Crystal; Space group; Method; Result
tetragonal SnSi3; #115; LDA; "cell volume V 90.88 Å³; number of formula units Z 1; volume per atom 22.72 Å³"
orthorhombic Au2CsAs; #63; HSE06; "unit cell volume 552.0 Å³; number of atoms in the cell 16; volume per atom 34.50 Å³"